Simulation summary

Crystal, Space group, Method, Result
4H-silver, -, revPBE, volume of the unit cell (4 atoms) 73.73 Å³
tetragonal Na4Al3Ge3O14N, P-4, r2SCAN, volume of the unit cell 742.0 Å³; number of formula units Z 2; volume per atom 14.84 Å³
tetragonal ZrLaSb, I4/mmm, r2SCAN+rVV10, volume of the unit cell (12 atoms) 335.3 Å³
orthorhombic PtBaAs2, Cmcm, r2SCAN, volume of the unit cell (16 atoms) 376.2 Å³